First-principles data

| Compound | Space group | Case | Functional | Result |
|---|---|---|---|---|
| Rb₅InPb₈ | #166 | electron transport | HSE06 + SOC | Seebeck coefficient at 300 K and a carrier concentration of 1e+18 cm⁻³ -516 μV/K; Seebeck coefficient at 300 K and a carrier concentration of 1e+19 cm⁻³ -322 μV/K; Seebeck coefficient at 300 K and a carrier concentration of 1e+20 cm⁻³ -155 μV/K; Seebeck coefficient at 300 K and a carrier concentration of 1e+21 cm⁻³ -28 μV/K |
| BaAl4O7 | Pmn21 | Co on Al's site, site 4b at 0.25 0.18 0.47 | r²SCAN with HSE06 band edges | (+/0) level relative to the valence band maximum 1.41 eV; (+/0) level's depth below the conduction band minimum 4.65 eV; (0/-) level relative to the valence band maximum 3.36 eV; (0/-) level's depth below the conduction band minimum 2.69 eV; (-/2-) level relative to the valence band maximum 5.73 eV; (-/2-) level's depth below the conduction band minimum 0.33 eV |
| HfZrO4 | Pc | F on O's site next to Ti on Hf's site, an ordered alloy | r2SCAN | E_bind for (F_O-Ti_Hf)²⁺ formed from F_O⁺ + Ti_Hf⁺ (energy released on pairing) 0.12 eV; E_bind for (F_O-Ti_Hf)⁺ formed from F_O⁺ + Ti_Hf⁰ (energy released on pairing) 0.17 eV; E_bind for (F_O-Ti_Hf)⁰ formed from F_O⁺ + Ti_Hf⁻ (energy released on pairing) 0.48 eV; E_bind for (F_O-Ti_Hf)⁻ formed from F_O⁺ + Ti_Hf²⁻ (energy released on pairing) 0.73 eV |
| rubidium tetraborate (Rb₂B₄O₇) | #2 | - | r2SCAN | formation energy relative to the convex hull 0.0 meV/atom; cohesive energy per atom 6.11 eV/atom; D_calc 3.25 g/cm3 |
| Ca₂HgI₄ | #166 | two-dimensional structure, 2 ML | SCAN+rVV10 | CBM depth below vacuum 2.79 eV |
| BaSb4O6 | P4/mmm | - | SCAN+rVV10 | formation energy -1.43 eV/atom |
| strontium trisulfide (SrS₃) | #41 | - | r2SCAN | calculated Eg 1.32 eV |
| tungsten dioxide (WO₂) | #61 | - | LDA | calculated Eg 0.00 eV |
| PbBi₇O₈Cl₈ | #25 | - | HSE06+D3 | calculated Eg 1.48 eV |
| BaOs₂P₂ | #139 | - | HSE06 | bandgap calculated with spin–orbit coupling (SOC) 0.00 eV |
| Mg2Mn3VS8 | C2/m | - | HSE06 | calculated Eg 0.75 eV |
| Nb₁₂WAl₃ | #47 | - | r2SCAN | per-atom electron population of the occupied Nb(4d) states 4.3; occupied Nb 4d band center relative to the Fermi level -1.85 eV; per-atom electron population of the occupied W(5d) states 4.9; occupied W 5d band center relative to the Fermi level -2.01 eV; per-atom electron population of the occupied Al(3p) states 2.3; occupied Al 3p band center relative to the Fermi level -2.42 eV |
| Sr3Ga3NbSi2O14 | P321 | - | r2SCAN | avg. Bader charge (Sr) 1.68 e; avg. Bader charge (Ga) 1.98 e; avg. Bader charge (Nb) 2.92 e; avg. Bader charge (Si) 3.30 e; avg. Bader charge (O) -1.46 e |
| Al₂.₅In₁.₅C₃ | #166 | chemically disordered alloy | r2SCAN | ΔH_mix 83.7 meV/atom; solid-solution interaction parameter W 0.625 eV per shared site; D_calc 4.85 g/cm3; excess volume over the linear Vegard interpolation between end members 1.0 % |
| Cs₂BaTe₂ | #72 | - | N12-SX | calculated Eg 2.60 eV |
| C₄H₈Cl₄O₂Re | #15 | - | r²SCAN+rVV10 | formation energy relative to the convex hull 133 meV/atom; cohesive energy per atom 4.15 eV/atom; D_calc 2.88 g/cm3; ΔEf with SOC -0.538 eV/atom |